DFT results

Formula, Symmetry, Case, Functional, Remark, Result
barium platinum silicide (BaPt2Si2), #15, -, DFT-r2SCAN, -, E_form -1.0 eV/atom
calcite-type scandium borate, #167, -, DFT-HSE06, -, E_form -3.2 eV/atom
vanadium pentachloride, #2, -, r²SCAN+rVV10, -, effective mass of electrons 12.00 m_e
aluminum zirconium nitride (Al2ZrN2), #166, at the lattice parameters of Sc2ZrN2, optB88-vdW, -, DOS within ~0.2 eV of EF 0.236 states/eV per atom
filled skutterudite NpFe4P12, -, -, DFT-r2SCAN, -, hull distance 0.0 meV/atom; E_coh 4.31 eV/atom; D_calc 5.95 g/cc; heat of formation with spin-orbit effects included -0.562 eV/atom
Ba3As2P, P-62m, -, r²SCAN+rVV10, -, hull distance 9 meV/atom; E_coh 4.01 eV/atom; D_calc 4.72 g/cc
RaLaEuZnO5, #69, -, DFT-r2SCAN, -, me*[010] 7.8 m_e; electron effective mass along the a axis 29 m_e; me* along c 37 m_e
CoAg7 intermetallic, #139, -, DFT-r2SCAN, doubtful, DOS within ~0.4 eV of EF 0.318 states/eV per atom